First-principles data

formula & symmetry & system & theory & result \\
\hline
BaSr$_{2}$In & Immm, no. 71 & - & DFT-r2SCAN & density of states at the Fermi level 1.01 per eV per atom \\
Rb$_{2}$HfO$_{3}$ & Cmcm, no. 63 & - & DFT-r2SCAN & calculated band gap E$_{g}$ 4.22 eV \\
SrWN3 & P21/c & - & DFT-r2SCAN & net magnetic moment μ 0.00 Bohr magnetons per atom \\
ZnNiPdO$_{4}$ & P2/m, no. 10 & - & r2SCAN+U & E$_{form}$ -1.07 eV atom⁻¹ \\
FeRuRh$_{2}$ & I4/mmm, no. 139 & - & DFT-r2SCAN & real relative permittivity (n² − k²) at 633 nm -28; imaginary part of the dielectric function at 633 nm 51 \\
SrCaSi & Pnma & - & optB86b-vdW & E$_{form}$ -0.52 eV atom⁻¹ \\
NaPaCl5 & C2/c & - & r2SCAN+rVV10 & closest Pa–Cl contact distance 2.59 angstrom; closest Na–Cl contact distance 2.74 angstrom \\
LiCuNpTe3 & Pmma & - & r2SCAN+rVV10 & energy above hull (E$_{hull}$) 64 meV atom⁻¹; cohesive energy 3.88 eV atom⁻¹; mass density 6.86 g/cm³ \\
CsAg2TiCl8 & P-1 & - & r2SCAN+rVV10 & electric field gradient V$_{zz}$ at Cs 5.93 ×10²¹ V/m²; η of the EFG at Cs 0.52; absolute value of eQV_zz/h at the cesium nucleus 0.492 MHz; maximum cesium nuclear quadrupole resonance (NQR) frequency 0.103 MHz; electric field gradient V$_{zz}$ at Ag -2.87 ×10²¹ V/m²; η of the EFG at Ag 0.96 \\
MgInAlTe$_{4}$ & I$\bar{4}$, no. 82 & - & r2SCAN+rVV10 & bulk modulus 30 GPa \\
RhZn$_{13}$(1 1 0) & C2/m, no. 12 & terminated by 2 Zn, with Zn beneath & DFT-r2SCAN & direction-averaged surface stress (tensile positive) 2.1 N/m \\
Gd$_{2}$WO$_{6}$ & P2$_{1}$2$_{1}$2$_{1}$, no. 19 & - & DFT-HSE06 & calculated min. direct gap 4.95 eV; calculated band gap in the presence of spin-orbit coupling 4.87 eV \\